## K2ZrBr2Cl4 (C2/m)
r²SCAN + spin-orbit coupling results
magnitude of the valence-band spin splitting: 0.00 meV
valence-band spin-splitting coefficient α: 0.00 eV Å
conduction-band spin splitting: 0.00 meV
conduction band spin splitting parameter α_c: 0.00 eV Å

## C10H12CuN8S2 (P21/c, monoclinic)
r²SCAN+rVV10 results
H 1s PDOS per atom integrated over occupied states: 0.7
normalized first moment of the occupied H 1s projected density of states about the VBM: -6.27 eV
S 3p PDOS per atom integrated over occupied states: 4.3
normalized first moment of the occupied S 3p projected density of states about the VBM: -1.94 eV

## La3TiAs5 (P63/mcm, hexagonal)
r²SCAN + spin-orbit coupling results
remark: The undoped crystal's own electrons and holes change the coefficient by 10 μV/K or more up to 10²¹ per cm³ at 300 K, up to 10²¹ at 600 K and up to 10²¹ at 900 K, and the second set's often at heavier doping and lower temperature too. Those values hang on the overlap, and on giving electrons and holes the same relaxation time. r2SCAN can close a real gap. HSE06 gives these bands no gap
intrinsic Seebeck coefficient at 300 K with DOS scattering: 5 uV/K
intrinsic Seebeck coefficient at 600 K with DOS scattering: 26 uV/K
intrinsic Seebeck coefficient at 900 K with DOS scattering: 34 uV/K

## Li3LaY2Se6 (C2/m)
r2SCAN results
remark: without LO-TO splitting
highest phonon wavenumber at q = 0 (without LO–TO splitting): 261 cm^-1

## NiCo3O8 (R-3m, rhombohedral), T = 600 K
r²SCAN+U+rVV10 results
median v_g of heat-carrying phonons along the κ_max direction: 4.3 km/s
median τ of heat-carrying phonons along the κ_max direction: 9.0 ps

## delafossite copper scandium oxide (R-3m, rhombohedral), temperature: 300
PBEsol results
lattice thermal conductivity along the most conductive direction at 300 K from the Boltzmann transport equation with PBEsol: 15.06 W/(m·K)
κ_l,avg (300 K, isotopically pure, BTE, PBEsol): 13.74 W/(m·K)
4ph share of the total scattering rate of heat-carrying phonons in a PBEsol phonon BTE calculation at 300 K: 24.7 %
MFP above which phonons contribute half of κ_L at 300 K from the Boltzmann transport equation with PBEsol: 25.6 nm
lattice thermal conductivity along the a axis at 300 K from the Boltzmann transport equation with the PBEsol functional: 12.90 W/(m·K)
PBEsol phonon thermal conductivity in the b direction at 300 K from Boltzmann transport theory: 12.90 W/(m·K)

## Sr2Pd3CuAs4 (P-4m2)
r2SCAN results
plasma frequency ω_p: 4.07 eV
Fermi velocity v_F (rms): 5.81 ×10⁵ m/s
ρλ: 18.2 ×10⁻¹⁶ Ω m²
lowest plasma frequency ω_p: 3.12 eV
maximum plasma energy ħω_p: 4.47 eV
resistivity × MFP along the best axis: 15.2 ×10⁻¹⁶ Ω m²

## Zr2AtCl5 (Amm2, orthorhombic)
r²SCAN shifted to the HSE06 gap + spin-orbit coupling results
refractive index along the a axis at 589 nm: 1.01
refractive index at 589 nm for light polarized along b: 1.98
n_c(589 nm): 2.21

## KLaP2S6 (P21/c, monoclinic)
r2SCAN results
mean Bader charge on potassium atoms: 0.85 e
mean Bader charge on lanthanum atoms: 1.99 e
mean Bader charge on phosphorus atoms: 1.39 e
mean Bader charge on sulfur atoms: -0.94 e

## P63/mmc Ti3SiC2(0001) on R-3m Bi2Se3(0001)
r²SCAN+rVV10 results
remark: this method failed a lab check: work of separation
work of interfacial separation: 3.15 J m⁻²

## Na3Hg2 (P42/mnm, tetragonal)
r2SCAN results
interband ε_2 at 0.5 eV: 93
interband ε_2 at 0.75 eV: 42
interband ε_2 at 1 eV: 20
interband ε_2 at 1.25 eV: 12
interband ε_2 at 1.5 eV: 6.6
interband ε_2 at 2 eV: 3.2

## BaPd5Sn3 (Cmcm)
r2SCAN results
main component V_zz of the EFG tensor at Ba: 2.57 ×10²¹ V/m²
electric field gradient asymmetry η at the barium nucleus: 0.51
size of the Ba NMR quadrupolar coupling C_Q: 14.7 MHz
highest pure quadrupole resonance frequency of barium: 7.66 MHz

## ordered Cs0.25Rb0.25Na0.5I (P2/m, monoclinic)
r²SCAN + spin-orbit coupling results
magnitude of the valence-band spin splitting: 0.00 meV
valence-band spin-splitting coefficient α: 0.00 eV Å
conduction-band spin splitting: 0.00 meV
conduction band spin splitting parameter α_c: 0.00 eV Å

## Rb3AuBr2 (Immm, orthorhombic)
HSE06 results
calculated electronic band gap: 3.79 eV

## La3CuGeSe7 (P63, hexagonal)
r²SCAN+rVV10 results
root-mean-square displacement of La along one axis at 298 K: 0.091 Å
root-mean-square displacement of Cu along one axis at 298 K: 0.126 Å
root-mean-square displacement of Ge along one axis at 298 K: 0.091 Å
root-mean-square displacement of Se along one axis at 298 K: 0.095 Å

## AgZn3GaS5 (021) surface (P1, triclinic), outermost layer AgZn3GaS4, subsurface S, from the bulk band edges
HSE06 results
valence band maximum below the vacuum level: 6.51 eV